Computed values

[HSEsol] Zr2CuSi4 in Cmcm, Hf substituting for Zr (10-fold site), 25% Hf: density of states within about 0.4 eV of the Fermi level = 0.211 states/eV per atom
[DFT (r2SCAN)] TaNb2Co9 in P4/mmm, neutral Co-on-Ta antisite, 48-atom cell: density of states within about 0.4 eV of the Fermi level = 0.626 states/eV per atom, spin polarisation near the Fermi level = -71.11 %, net spin moment of the cell = 27.86 μB, largest spin moment on one atom = 2.086 μB